DFT results

Calculations on Ta7WC6Si2 (space group #8) with MACE-MPA-0 (machine-learned potential) yield a unit cell volume (Z = 2) of 403.0 Å³. With SevenNet-l3i5 (machine-learned potential), we obtain for Mo2NbCN2 (space group #107) (remark: doubtful: it relaxed to a cell whose proportions differ from the given one's by over 8%) a cell volume (12 atoms) of 136.5 Å³. Calculations on Sc5Ir4Ga (space group Cmmm) with DFT (r2SCAN) yield a cell volume (Z = 2) of 338.4 Å³. Calculations on ScPaHf23Si7O64 (space group #1) with DFT (r2SCAN) yield a unit cell volume (Z = 1) of 1027 Å³.